Simulation summary

intermetallic HfNi2Zn3 (space group P6/mmm, #191)
functional: DFT-r2SCAN
Hf 5d projected DOS at the Fermi level (states/eV per Hf atom): 1.51
Ni 3d projected DOS at the Fermi level (states/eV per Ni atom): 0.59
Zn 3d projected DOS at the Fermi level (states/eV per Zn atom): 0.020

LaSc0.5In0.5O3/LaScO3 on SrSn0.75Ti0.25O3(001)
functional: a dielectric-dependent hybrid + SOC
valence band offset (LaSc0.5In0.5O3 relative to LaScO3): 0.085 eV
computed band gap of LaSc0.5In0.5O3: 6.511 eV
computed band gap of LaScO3: 6.188 eV

C11H13N3O3 (space group P21)
functional: DFT-HSE06
computed direct band gap: 4.02 eV
computed fundamental gap including spin–orbit effects: 3.83 eV

ThSnCl6 (space group P-31c)
functional: r²SCAN+rVV10 shifted to the HSE06 gap
photon energy at which the direct absorption coefficient reaches 1 μm⁻¹: 4.26 eV
computed excess of the optical onset over the energy gap: 0.30 eV
photon energy at which the direct absorption coefficient reaches 10 μm⁻¹: 4.53 eV
absorption coefficient at 589 nm from direct transitions: 0.00 per μm
photovoltaic efficiency limit of a 0.5 μm film from direct optical transitions: 0.0 %

As2Ba6Br3N (space group C2/m, #12)
functional: DFT-HSE06
computed direct band gap: 1.83 eV
computed fundamental gap including spin–orbit effects: 1.77 eV

Mo3Mn8Si8 (space group Pnma)
functional: DFT-r2SCAN
minimum Mn–Si interatomic distance: 2.36 Å
shortest Mn–Mn distance: 2.41 Å
minimum Mo–Si interatomic distance: 2.48 Å

sodium thallium fluoride Na3TlF6 (space group R-3, #148)
functional: DFT-r2SCAN
heat of formation: -2.60 eV/atom

intermetallic Sc4VRu5 (space group P4/mmm, #123)
functional: DFT-r2SCAN
heat of formation: -0.55 eV/atom

CaFeZrNbO7 (space group Cc)
functional: r²SCAN+U shifted to the HSE06 gap
refractive index at 589 nm for light polarized at 7° to a: 2.16
index of refraction along b at a wavelength of 589 nm: 2.21
index of refraction at 589 nm almost perpendicular to the ab-plane: 2.24

Mg2ZnTeO6 (space group R3), electrons
functional: r²SCAN + SOC
thermoelectric power (TEP) at 300 K with doping of 1e+18 per cubic centimetre: -370 μV/K
thermoelectric power (TEP) at 300 K with doping of 1e+19 per cubic centimetre: -183 μV/K
thermoelectric power (TEP) at 300 K with doping of 1e+20 per cubic centimetre: -54 μV/K

As2GeLa4 (space group I-42d, #122)
functional: r²SCAN+rVV10
intraband plasma frequency: 2.02 eV
vF,rms: 2.05 ×10⁵ m/s
product of electrical resistivity ρ and carrier mean free path λ: 26.9 ×10⁻¹⁶ Ω m²
plasma frequency along the direction where it is lowest: 1.97 eV
maximum plasma energy ħω_p: 2.12 eV
resistivity–mean free path product along the best axis: 26.1 ×10⁻¹⁶ Ω m²

YSbAs2 (space group Pm)
functional: r²SCAN+rVV10
solar absorptance of an opaque sample: 47 %
daylight transmittance of a 10 nm film: 16 %
hyperbolic bandwidth: 0.00 eV
interband ε2 averaged over 800–2500 nm: 19

F-43m BAs(110) on P-3m1 BaMg2Sb2(0001)
functional: r²SCAN+rVV10 with HSE06 band edges
valence band offset (BAs relative to BaMg2Sb2): 0.23 eV
conduction band offset (BAs relative to BaMg2Sb2): 0.82 eV

Nb2VC2, (001) film, about 11 Å thick (on the ordered crystal's own axes), with Ta for the outermost V
functional: DFT-r2SCAN
electron work function: 3.10 eV

intermetallic ScNiPtZn (space group I-4m2, #119)
functional: DFT-r2SCAN
DOS at EF with SOC: 0.34 per eV per atom
E_coh (SOC): 4.52 eV/atom

D022 Al3Nb, -2.4% biaxial strain in the (110) plane, other dimensions held
functional: optB88-vdW
lowest Γ-point phonon frequency excluding acoustic modes (imaginary reported as negative): 170.2 cm⁻¹

PSbSnZn (space group Cc, #9)
functional: strained cells' levels (r²SCAN, without spin-orbit coupling)
valence-band deformation potential: 2.0 eV

CaO6PtTe (space group P312, #149), p-type carriers
functional: HSE06 + SOC
remark: The holes are so heavy that they may hop rather than move in bands, which the calculation assumes
peak τ-scaled power factor σS²/τ at 300 K: 14 ×10¹⁰ W/(m K² s)
peak τ-scaled power factor σS²/τ at 600 K: 16 ×10¹⁰ W/(m K² s)
peak τ-scaled power factor σS²/τ at 900 K: 16 ×10¹⁰ W/(m K² s)

C2LaNaO6 (space group Pmc21, #26)
functional: DFT-r2SCAN
largest electro-optic tensor element rij: 3.65 pm/V
maximum electro-optic figure of merit n³r: 17.8 pm/V
largest electro-optic n³r normalised to the permittivity along the field: 2.07 pm/V

intermetallic Rh3PdGa2 (space group Pmc21, #26)
functional: DFT-r2SCAN
Rh 4d orbital occupancy per atom: 8.3
mean energy of the filled rhodium 4d states measured from the Fermi level: -2.46 eV
Pd 4d orbital occupancy per atom: 9.2
mean energy of the filled palladium 4d states measured from the Fermi level: -3.17 eV
Ga 4s orbital occupancy per atom: 1.1
mean energy of the filled gallium 4s states measured from the Fermi level: -7.27 eV

Pm-3m Ba3SnO(100)/Pmc21 AlInN2(010) [wurtzite (10-10)] stack
functional: r²SCAN+rVV10
minimum interfacial distance: 2.51 Å
interface dipole potential: -2.11 eV

dysprosium palladium germanide DyPd2Ge2 (space group I4/mmm, #139)
functional: DFT-r2SCAN
shear modulus μ: 39.2 GPa
Young's modulus: 107 GPa
transverse contraction ratio: 0.36
volumetric mass density: 9.56 g/cm³
hydrostatic bulk modulus: 124 GPa
universal anisotropic index: 0.33

intermetallic Ir2Ag3 (space group R-3m, #166)
functional: DFT-PBEsol
lowest Γ-point phonon frequency excluding acoustic modes (imaginary reported as negative): 38.96 cm⁻¹

marcasite-type FeSe2 (space group Pnnm), at 600 K
functional: DFT-r2SCAN
κ_lat: 14 W/m·K
lattice thermal conductivity κ_pure of isotopically pure material: 15 W/m·K
κph with boundary scattering for 100 nm grains: 10 W/m·K
lattice thermal diffusivity: 5.6 mm²/s
constant-volume volumetric heat capacity ρc_v: 2.46 MJ/(m³ K)
heat-capacity-weighted phonon–phonon linewidth in per cent of frequency: 0.56